Simulation summary

ErLu2N3 (P-3m1) was studied in DFT-HSE06 (remark: 4f levels left out), where its calculated least direct gap equals 1.54 eV.
Within DFT-HSE06, Er₂Mo₃O₁₀(SeO₃)₂·H₂O (P2₁/m, monoclinic) (remark: 4f levels left out) is found to have a calculated least direct gap of 2.64 eV.
Na₂O₈P₂Ti (P3̄, trigonal) was studied in DFT-HSE06, where its calculated least direct gap equals 4.72 eV and its calculated band gap with spin-orbit coupling equals 4.64 eV.
AgGeTe₃Tl (P4/mcc, tetragonal) was studied in DFT-HSE06, where its calculated least direct gap equals 0.90 eV.